{"compound": "CuPtSb", "space_group": "No. 216", "method": "rSCAN", "volume per atom [Å³/atom]": 19}
{"compound": "MgAg2SiS4", "space_group": "I-4", "method": "r2SCAN", "volume per atom [Å³/atom]": 22}
{"compound": "CeEu₄S₅", "space_group": "No. 139", "method": "r2SCAN", "volume per atom [Å³/atom]": 25}
{"compound": "Ca₂YSe₃", "space_group": "No. 164", "method": "r2SCAN", "volume per atom [Å³/atom]": 25}